Compound, Symmetry, expt., Method, Entropy of lattice vibrations at 50 K [J/(mol K)], Entropy of lattice vibrations at 100 K [J/(mol K)], Entropy of lattice vibrations at 200 K [J/(mol K)], Entropy of lattice vibrations at 298 K [J/(mol K)], Entropy of lattice vibrations at 600 K [J/(mol K)], Entropy of lattice vibrations at 1000 K [J/(mol K)]
palladium oxide (PdO2), No. 186, -, r²SCAN+rVV10, 2.7, 9.3, 26.7, 44.4, 87.3, 123.3
lithium lanthanum iron oxide (LiLa2FeO6), No. 148, -, r²SCAN+U, 15, 54, 136, 207, 359, 481
titanium oxide (Ti3O5), No. 12, standard entropy = 129.4 J/(mol K) (298 K), r²SCAN+U, 4.0, 21.6, 77.6, 130.4, 249.6, 346.4
K2S3O6, No. 62, -, r²SCAN, 44, 109, 208, 280, 434, 563
magnesium tin telluride (MgSn3Te4), No. 123, -, r²SCAN+rVV10, 78.4, 183.2, 311.2, 388.8, 527.2, 628.8
SrB2O4, No. 14, -, r²SCAN, 4.9, 19.6, 53.9, 86.8, 172.2, 251.3
RuAsP, P2/m, -, r²SCAN, 2.4, 14.7, 45.3, 69.9, 118.5, 156.0
bismuth indium oxide (BiInO3), No. 161, -, r²SCAN, 14.0, 40.0, 88.5, 127.0, 206.0, 268.0
tungsten oxide (WO2), No. 225, "WO2 (monoclinic, P21/c): standard entropy = 12.08 cal/(mol K) (298 K)", r²SCAN+U, 1.8, 9.3, 28.2, 46.5, 89.4, 125.4
Sc-Au compound ScAu4, No. 87, -, r²SCAN, 38.5, 96.0, 172.0, 219.5, 305.5, 369.0
zinc oxide (ZnO), No. 156, "ZnO (zincite, P63mc): standard entropy = 43.64 J/(mol K) (298 K)", r²SCAN, 3.4, 12.4, 29.6, 44.0, 74.8, 99.4
B19 IrW, No. 51, -, r²SCAN, 5.2, 22.2, 50.4, 69.0, 103.2, 128.4
lanthanum nickel cobalt oxide (La4NiCo3O12), No. 2, -, r²SCAN+U, 26, 104, 276, 422, 732, 976
Mg4P6N12Te, No. 217, -, r²SCAN, 14, 58, 175, 290, 580, 842
PtIn6Ge2O9, Fm-3m, -, r²SCAN, 40, 133, 310, 445, 724, 945
Na2PtO3, Fddd, -, r²SCAN, 5.4, 24.0, 71.4, 113.4, 205.2, 278.4
Li4RuTcO6, C2, -, r²SCAN, 6, 31, 112, 192, 370, 516
Ag3SbS4, No. 121, -, r²SCAN, 76.0, 149.6, 256.0, 328.0, 462.4, 563.2
strontium calcium telluride (SrCaTe2), No. 166, -, r²SCAN+rVV10, 26.4, 71.2, 132.4, 170.4, 239.2, 290.0
PbFe2As2O10H2, No. 12, -, r²SCAN+U, 31, 94, 218, 323, 556, 751
calcium beryllium arsenide (CaBe2As2), No. 164, -, r²SCAN, 7.0, 31.0, 81.0, 121.0, 201.0, 263.0
Zn2GeSiAs4, I-42m, -, r²SCAN, 26.4, 81.6, 180.0, 250.4, 383.2, 484.0
double perovskite In2MnNiO6, -, -, r²SCAN+U, 11, 44, 120, 189, 339, 461
PtN2O6, No. 14, -, r²SCAN+rVV10, 16.2, 47.7, 106.2, 153.9, 265.5, 366.3